| Compound | Space group | Functional | Remark | Result |
|---|---|---|---|---|
| CaPo | Fm-3m | PBEsol | doubtful | direction-averaged optical dielectric constant 8.002; orientationally averaged refractive index in the long-wavelength limit 2.829 |
| Ba4Au2N | P2_1/m | r2SCAN | - | mean Ba Bader volume 35.6 Å^3; mean Au Bader volume 49.3 Å^3; mean N Bader volume 22.1 Å^3 |